DFT results

zinc blende MgS, temperature: 300, mass of: S, mass: 127.6 | Boltzmann equation in r²SCAN+rVV10, with S's mass set to 127.6 | relative coherence contribution to the lattice thermal conductivity at room temperature (BTE, r2SCAN, one element's mass changed): 0.34 % | r2SCAN BTE 4ph share of heat-carrying phonon scattering at room temperature with mass substitution on one element: 15.0 % | mean free path Λ50 at which the normalized cumulative κ_lat reaches 0.5 (r²SCAN BTE, one element's mass modified, T = 300 K): 82.2 nm | κL along a at room temperature (BTE, r2SCAN, one element's mass modified): 34.17 W/mK | κL along b at room temperature (r2SCAN, phonon BTE, modified mass for one element): 34.17 W/mK | κL along c at room temperature (r2SCAN BTE, mass of one atomic species changed): 34.17 W/mK